MACE-MPA-0+D3(BJ) (machine-learned potential) run on half-Heusler ZrPdGe (F-43m), Sc substituting for Zr, 1 in 8 finished: substitution energy = -0.2 eV
r2SCAN run on orthorhombic SnPt2Y6 (Immm, no. 71) finished: CIE 1976 lightness = 76, CIE a* = 1, CIE b* = 6, chroma in the CIE L*a*b* colour space = 6
r²SCAN+rVV10 run on CsTlSnSe2 (C2/m) finished: E_hull = 51 meV per atom, cohesive energy = 3.16 eV/atom, density ρ = 5.66 g cm⁻³, formation energy per atom including spin-orbit coupling = -0.733 eV/atom
r2SCAN run on ZrPd5Sb (P4/mmm) finished: Zr 4d contribution to N(E_F) in states per eV per Zr atom = 0.30, Pd 4d contribution to N(E_F) in states per eV per Pd atom = 0.16, Sb 5s contribution to N(E_F) in states per eV per Sb atom = 0.10, Sb 5p contribution to N(E_F) in states per eV per Sb atom = 0.40
HSE06 run on monoclinic RhBa6P2I3 (C2/m, no. 12) finished: theoretical energy gap = 1.9 eV
r2SCAN run on tetragonal GaPt9Mn2 (P4/mmm, no. 123) finished: bulk modulus B = 231 GPa
PBEsol run on GaAlNAs (P2221), +1% biaxial strain in the (010) plane finished: atomic volume = 16 Å³/atom
r2SCAN run on MgCoNiSn (F-43m) finished: Sn 5p electron count per atom (filled states) = 3.6, occupied Sn 5p band centre relative to E_F = -3.93 eV
r²SCAN+rVV10 run on TlMgBr3 (Pnma) finished: Tl 6s electron count per atom (filled states) = 1.9, normalized first moment of the occupied Tl 6s projected density of states about the VBM = -3.59 eV, Tl 6p electron count per atom (filled states) = 0.8, Br 4p electron count per atom (filled states) = 5.6, normalized first moment of the occupied Br 4p projected density of states about the VBM = -2.12 eV
r2SCAN run on monoclinic Cr2Ho2C3 (C2/m, no. 12) finished: formation energy = -0.4 eV/atom
r2SCAN run on orthorhombic Zn2La2Ge3 (Cmcm, no. 63) finished: La 5d contribution to N(E_F) in states per eV per La atom = 0.60, La 4f contribution to N(E_F) in states per eV per La atom = 0.13, Zn 3d contribution to N(E_F) in states per eV per Zn atom = 0.013, Ge 4s contribution to N(E_F) in states per eV per Ge atom = 0.054, Ge 4p contribution to N(E_F) in states per eV per Ge atom = 0.34
AM05 run on Sc2TiPt3 (Immm) finished: D(E) averaged from about 0.2 eV below to about 0.2 eV above E_F = 0.556 states/eV per atom